## C6H6O4 (P21)
r2SCAN+D3(BJ)-ATM results
unit-cell volume (Z = 2): 296.7 Å³
volume per atom: 9.272 Å³

## SnTiHfS6 (R3, rhombohedral)
rev-vdW-DF2 results
unit cell volume (hexagonal axes): 585.0 Å³
number of formula units Z: 3

## ScMg2 (P6_3/mmc, hexagonal)
PBEsol results
unit cell volume (Z = 2): 138.8 Å³

## PbSnLa6O4 (Cmmm, orthorhombic)
HSE06 results
volume of the unit cell (24 atoms): 566.9 Å³

## Pd2PtB2 (C2)
PBEsol results
conventional cell volume: 238.2 Å³
number of atoms in the cell: 20

## GaSc2YC (P4/mmm, tetragonal)
r2SCAN+D3(BJ) results
cell volume V (5 atoms): 96.26 Å³

## ZnIr2Hf (P4/mmm, tetragonal)
r2SCAN results
unit cell volume (Z = 1): 61.76 Å³
volume per atom: 15.44 Å³

## InCdAsS (R3m, rhombohedral)
r2SCAN results
unit cell volume (hexagonal axes, 12 atoms): 324.4 Å³

## ZnTi (P4/mmm, tetragonal)
PBEsol results
cell volume: 29.69 Å³
number of atoms in the cell: 2

## V2NiRu7Si6 (Fmm2)
PET-OMat-S (machine-learned potential) results
unit cell volume (64 atoms): 815.3 Å³
volume per atom: 12.74 Å³

## TiCu3LiS4 (P-43m, cubic)
PBE results
unit cell volume: 167.8 Å³
number of formula units Z: 1
volume per atom: 18.64 Å³

## InBiSe3 (R3m, rhombohedral)
r2SCAN+rVV10 results
cell volume (hexagonal axes): 441.6 Å³
number of formula units Z: 3

## La4TiV2O12 (P1)
PBE+U results
volume of the unit cell (19 atoms): 236.9 Å³

## RbPSe6 (Pca2_1, orthorhombic)
PBE0 results
unit-cell volume (32 atoms): 1016 Å³

## SrO (P-6m2, hexagonal)
r2SCAN results
unit-cell volume: 33.84 Å³
number of formula units Z: 1
volume per atom: 16.92 Å³

## Ba4Zr3TiO12 (I4mm)
r2SCANh results
cell volume V: 569.6 Å³
number of atoms in the cell: 40
volume per atom: 14.24 Å³